Simulation summary

Calculations on LiS$_2$ [Pa$\bar{3}$, No. 205] with r²SCAN-L yield a unit-cell volume (12 atoms) of 218.0 Å³.